DFT results

Compound	Symmetry	Method	Result
Zr3Ti3N4	Cm, #8	PBEsol	unit cell volume (20 atoms) 255.0 Å³
hafnium(IV) chloride	P2/c, #13	r²SCAN	unit cell volume (Z = 2) 291.5 Å³
ScAgSn	P63mc	r²SCAN	unit cell volume 129.0 Å³; number of atoms in the cell 6
K2TaSbO6	P4/mmm	SevenNet-0 (machine-learned potential)	unit cell volume (10 atoms) 131.2 Å³; volume per atom 13.12 Å³
Bi2SnCd2	P-3m1, #164	r²SCAN	unit cell volume (Z = 2) 363.5 Å³
Ta2ZrC3	P4/nmm	WC	unit cell volume (12 atoms) 138.7 Å³
Zr3S2	I4/mmm, #139	HSE06+D3(BJ)	unit cell volume (Z = 2) 181.8 Å³; volume per atom 18.18 Å³
Ti3Zr3Ge2Sb	P-62m, #189	MACE-MPA-0 (machine-learned potential)	unit cell volume (Z = 1) 169.3 Å³
CuAuC8N6	Cm	HSE06+D3	unit cell volume (Z = 2) 491.5 Å³; volume per atom 15.36 Å³
Cu6OF11	P1, #1	r²SCAN	unit cell volume 201.4 Å³; number of formula units Z 1; volume per atom 11.19 Å³
AlGaSeS	P3m1, #156	r2SCAN+D3(BJ)	unit cell volume 92.68 Å³; number of atoms in the cell 4; volume per atom 23.17 Å³
FeMo5	C2/m, #12	PBEsol	unit cell volume 176.6 Å³; number of atoms in the cell 12
Ir2FeSr3O9	Cmcm, #63	PBE+U	unit cell volume (Z = 4) 775.8 Å³
AlY4InN6	P3m1, #156	PBEsol	unit cell volume 193.4 Å³; number of formula units Z 1
InCdAgS3	I-42d, #122	r²SCAN	unit cell volume (48 atoms) 1192 Å³; volume per atom 24.83 Å³
In7Te10	R32	r²SCAN	unit cell volume (hexagonal axes) 3878 Å³; number of formula units Z 6; volume per atom 38.02 Å³
AgCd3Nb3Ta3	Amm2, #38	WC	unit cell volume (Z = 2) 367.2 Å³
AuPd2Nb	R-3m, #166	PBEsol	unit cell volume (hexagonal axes, 12 atoms) 190.3 Å³; volume per atom 15.86 Å³
NiBaGe	Pnma, #62	r²SCAN	unit cell volume (Z = 4) 302.6 Å³
AgGeSiP3	P1, #1	optPBE-vdW	unit cell volume 125.5 Å³; number of formula units Z 1
TlPO4	Cmcm	r2SCAN+rVV10	unit cell volume 308.6 Å³; number of atoms in the cell 24
ZrSc2As2Se2	Pmmm, #47	PET-OMAD-S (machine-learned potential)	unit cell volume (7 atoms) 153.0 Å³
Zn2CoHf6	P-62m, #189	r²SCAN	unit cell volume (9 atoms) 171.0 Å³
TiMnN	P4/nmm, #129	r²SCAN	unit cell volume 66.78 Å³; number of formula units Z 2; volume per atom 11.13 Å³
GeSiC2	P-6m2, #187	PBE+D3(BJ)	unit cell volume 57.91 Å³; number of formula units Z 1
Sn3S4Se2	P3m1, #156	rVV10	unit cell volume 222.4 Å³; number of formula units Z 1
La3GeN2	I4/mmm, #139	r²SCAN	unit cell volume 287.7 Å³; number of formula units Z 2
Gd2Sn2O7	C2/m	rigid-ion Morse (force field)	unit cell volume 363.6 Å³; number of formula units Z 2
RbLiCrO4	P31c	PBE	unit cell volume 241.9 Å³; number of formula units Z 2
KCuZrS3	Cmcm	r2SCAN+rVV10	unit cell volume (24 atoms) 506.9 Å³
Cs5SbSe4Br2	Amm2, #38	r2SCAN+rVV10	unit cell volume (Z = 2) 1069 Å³; volume per atom 44.55 Å³
Hf3MgN4	Pm-3m, #221	SCAN	unit cell volume 88.52 Å³; number of formula units Z 1